First-principles data

formula, space group, functional, result, lab value
B-niobium pentoxide, -, DFT-r2SCAN, average linear TEC at T = 1000 K 5.1 ×10⁻⁶ K⁻¹; average linear TEC at T = 1300 K 5.2 ×10⁻⁶ K⁻¹, -
γ-yttrium disilicate, #14, DFT-r2SCAN, average linear TEC at T = 100 K -0.6 ×10⁻⁶ K⁻¹; average linear TEC at T = 200 K 0.7 ×10⁻⁶ K⁻¹; average linear TEC at T = 300 K 1.6 ×10⁻⁶ K⁻¹; average linear TEC at T = 400 K 2.2 ×10⁻⁶ K⁻¹; average linear TEC at T = 500 K 2.6 ×10⁻⁶ K⁻¹; average linear TEC at T = 700 K 3.0 ×10⁻⁶ K⁻¹, "linear thermal expansion coefficient = 3.9 10⁻⁶/K (γ, ceramic, 300 to 1527 K)"
yttrium nickel borocarbide, #139, DFT-r2SCAN, average linear TEC at T = 200 K 6.3 ×10⁻⁶ K⁻¹; average linear TEC at T = 300 K 7.8 ×10⁻⁶ K⁻¹; average linear TEC at T = 400 K 8.5 ×10⁻⁶ K⁻¹; average linear TEC at T = 500 K 9.0 ×10⁻⁶ K⁻¹; average linear TEC at T = 700 K 9.5 ×10⁻⁶ K⁻¹; average linear TEC at T = 1000 K 9.9 ×10⁻⁶ K⁻¹, -
ordered Mg₀.₅Zn₀.₅Se, #115, r2SCAN+rVV10, average linear TEC at T = 1000 K 7.1 ×10⁻⁶ K⁻¹; average linear TEC at T = 1300 K 7.1 ×10⁻⁶ K⁻¹, -